Calculated properties

- SrSc3Te6 (C2/m): DFT (PBEsol) unit cell volume 658.4 Å³, number of atoms in the cell 20